Simulation summary

| compound | symmetry | case | theory | remark | E_c − ε(+5/+3) [eV] |
|---|---|---|---|---|---|
| monoclinic ZrO2 | P21/c | Cl on O's site next to Si on Zr's site | HSE06 | Cl_O–Si_Zr(+5) can rearrange into a lower defect; Cl_O–Si_Zr(+5) may not be converged; the host may rearrange around Cl_O–Si_Zr(+3); the host may rearrange around Cl_O–Si_Zr(+5) | 4.96 |